First-principles data

compound, space group, system, theory, remark, result, measured
K2CaSi4, R3m, -, hybrid DFT (HSE06), -, computed smallest valence-to-conduction band separation at the same k-point 1.81 eV, -
ZrNi₃Be₂, #189, -, DFT (r2SCAN), -, volumetric mass density 6.77 g cm⁻³; energy above the convex hull of competing phases 90 meV per atom; cohesive energy Ec 4.91 eV per atom; total density of states (TDOS) at EF 0.58 per eV per atom, -
Ba₂Rh₃Cd, #166, -, anisotropic Eliashberg theory in PBEsol, -, anisotropic Eliashberg Tc 1.5 K, -
tetragonal spinel CaMn₂O₄, -, start: r²SCAN, G0W0 from r2SCAN, -, "Eg (G0W0/r2SCAN) 2.95 eV; smallest same-spin direct gap from G0W0 on top of r²SCAN 3.05 eV; CBM spin splitting (G0W0, r²SCAN starting point) 0.00 eV; VBM spin splitting from G0W0 with an r2SCAN starting point 0.00 eV", -
tetragonal GeAs, -, -, isotropic Eliashberg theory in PBEsol, -, Tc (isotropic Migdal–Eliashberg) 0.8 K, -
KCo₂F₆, #216, -, r2SCAN+U, -, energy above the convex hull of competing phases 29 meV per atom, -
CsAsS2, P21/c, -, DFT (r2SCAN), -, atomic volume 35.7 A^3/atom, -
MgCdS₂ (112̄0), #156, 6.1-Å-thick slab, PBE+D3, -, E_vac − E_CBM 3.58 eV, -
NiSb₂, #58, -, "r2SCAN, for the best-conducting or the mean polarisation", -, first plasmon energy Ep (best-conducting or mean polarisation) 17.15 eV, -
Hf₃ZrO₈, #38, "neutral hafnium-site vacancy (VHf) (site 2 of 2), vs. pure elements, 24 atoms/cell", revPBE, doubtful: it includes the strain energy of another functional's geometry, ΔEf 16.26 eV, -
cubic GaAs, -, at 2 GPa, GW (G0W0 from PBE), -, computed band-gap energy 1.45 eV, "GaAs (zincblende, F-43m) at ambient pressure: band gap = 1.4 eV"
Sc₂AlSi₂, #55, -, DFT (r2SCAN), -, volumetric mass density 3.26 g cm⁻³; energy above the convex hull of competing phases 79 meV per atom; cohesive energy Ec 4.86 eV per atom; total density of states (TDOS) at EF 0.40 per eV per atom, -
RbMn₃O₆, #63, -, DFT (r2SCAN), -, computed band-gap energy 0.58 eV, -
RbOsO₃, #201, -, DFT (r2SCAN), -, volumetric mass density 7.57 g cm⁻³; cohesive energy Ec 4.91 eV per atom, -
c-Si, -, -, GW (G0W0 from LDA), -, computed smallest valence-to-conduction band gap at the same k-point 3.193 eV, smallest direct gap = 3.3 eV (approximate direct optical transition threshold)
In2PAs, R-3m, -, DFT-PBEsol, -, lowest ω_opt(Γ) (< 0 if imaginary) 97.48 1/cm; basal-plane resistivity due to electron-phonon scattering at room temperature 28.53 μΩ·cm; phonon resistivity ρph parallel to c at room temperature 27.32 μΩ·cm; electron-phonon coupling strength λ 0.932; electron mean free path (EMFP) at room temperature 3.886 nm, -